Simulation summary

With r2SCAN, at 300 K with vibrations, we obtain for Co7Fe9 in Pm-3m, #221 a phonon-corrected volume V at 300 K from the r2SCAN meta-GGA of 11.55 Å^3/atom. Calculations on Zr2MgO5 in Cmcm, #63 with r2SCAN, at 300 K with vibrations yield a phonon-corrected volume V at 300 K from the r2SCAN meta-GGA of 13.61 Å^3/atom.